DFT results

tetragonal Cu2CoGeSe4 (#121)
functional: r²SCAN
field gradient Vzz (Se): 28.9 ×10²¹ V/m²
field gradient's asymmetry (Se): 0.20

tetragonal Ca8PdAu5 intermetallic (#82)
functional: r²SCAN
field gradient Vzz (Pd): -5.18 ×10²¹ V/m²
field gradient's asymmetry (Pd): 0.00
quadrupole coupling size (Pd): 82.7 MHz
highest NQR line (Pd): 24.8 MHz

tetragonal Ta2MoIr intermetallic (#123)
functional: r²SCAN
field gradient Vzz (Mo): -6.14 ×10²¹ V/m²
field gradient's asymmetry (Mo): 0.00

CaAgScCl6 (P-31c)
functional: r2SCAN+rVV10
field gradient Vzz (Sc): 0.11 ×10²¹ V/m²
field gradient's asymmetry (Sc): 0.00
quadrupole coupling size (Sc): 0.584 MHz
highest NQR line (Sc): 0.125 MHz
field gradient Vzz (Cl): -6.33 ×10²¹ V/m²
field gradient's asymmetry (Cl): 0.96